Computed values

| Formula | Symmetry | Case | Functional | Bulk modulus [GPa] |
|---|---|---|---|---|
| orthorhombic Y<sub>7</sub>Ir<sub>2</sub>Se<sub>2</sub> | Imm2 | - | r2SCAN | 72 |
| FeAl2F9 | P-3m1 | - | r²SCAN+U | 128 |
| orthorhombic CaLa<sub>3</sub>Sn<sub>2</sub> | Ibam | - | r2SCAN | 45 |
| chalcopyrite CuTlSe<sub>2</sub> | - | - | PBEsol | 56 |
| monoclinic In<sub>2</sub>SbP | Cm | - | r²SCAN+rVV10 | 56 |
| La2MgAg4Ga3 | P-4m2 | - | r2SCAN | 74 |
| monoclinic Ag<sub>4</sub>SF<sub>4</sub> | C2/m | - | r2SCAN | 62 |
| tetragonal ZrTa<sub>4</sub>Mn<sub>5</sub> | P4/mmm | - | r2SCAN | 230 |
| orthorhombic Li<sub>4</sub>Ta<sub>3</sub>Mo<sub>4</sub>Re<sub>3</sub>N<sub>16</sub> | Amm2 | - | r2SCAN | 259 |
| ZrCu4Cd | F-43m | on the lattice of ZrCu4Zn | PET-OMat-S (machine-learned potential) | 155 |
| Ba2ZnWO6 | Fm-3m | - | PBEsol | 143 |
| tetragonal MoPt<sub>6</sub>Zn | P4/mmm | - | PBEsol | 267 |
| tetragonal Y<sub>3</sub>Si<sub>6</sub>N<sub>11</sub> | P4bm | - | r2SCAN | 153 |
| cubic Sr<sub>3</sub>Ir<sub>4</sub>Si<sub>4</sub> | I-43m | - | r2SCAN | 132 |
| hexagonal Fe<sub>4</sub>Ni<sub>3</sub> | P6/mmm | - | r2SCAN | 187 |
| monoclinic La<sub>6</sub>AsP<sub>2</sub>Te<sub>3</sub> | C2/m | - | r²SCAN+rVV10 | 68 |
| rhombohedral Y<sub>2</sub>Mn<sub>3</sub>Ni | R-3m | - | LDA | 158 |
| Sc3GaO6 | Ia-3 | - | PBEsol | 181 |
| monoclinic Ni<sub>2</sub>IrZn<sub>8</sub> | C2/m | - | r2SCAN | 138 |
| Hf2MnIr2NiAl2 | P-4m2 | on the lattice of Ti2MnIr2NiAl2 | r2SCAN | 306 |
| tetragonal Pd2NdGe2 | I4/mmm | - | r2SCAN | 119 |
| orthorhombic CaCo<sub>2</sub>GeN | Cmcm | - | r2SCAN | 125 |
| HfPd2Ag2 | Cmcm | - | PBEsol | 157 |
| tetragonal Pt<sub>7</sub>InGe<sub>2</sub> | I4/mmm | - | r2SCAN | 208 |